DFT results

Crystal  Symmetry  Theory  Result
KYSiSe4  P2_1, monoclinic  r2SCAN+rVV10  effective mass of holes in the b direction 0.44 mₑ; hole mass 12° off [10−1] 4.7 mₑ; hole mass 5° off [101] 7.0 mₑ
BaAs2  P21/c  r2SCAN+rVV10  effective mass of holes in the b direction 0.79 mₑ; effective mass of holes at 4° to the c-axis 0.84 mₑ; hole effective mass at 4 degrees from the direction perpendicular to the bc plane 1.6 mₑ